Calculated properties

When Ba2La2Mn4O11 in Cmmm, No. 65 is calculated with PBE+U, the cell volume V is 507.3 Å³ and the number of atoms in the cell is 38.
When SrCaLaBiO6 in Pc, No. 7 is calculated with r²SCAN, the cell volume V is 298.0 Å³, the number of atoms in the cell is 20 and the volume per atom is 14.90 Å³.
We ran r²SCAN on Mo3B in Cmcm, No. 63 and found that its cell volume V (Z = 4) is 210.2 Å³.
We ran r²SCAN on ZnTiCS in R3m, No. 160 and found that its cell volume V (hexagonal axes, Z = 3) is 198.4 Å³ and its volume per atom is 16.53 Å³.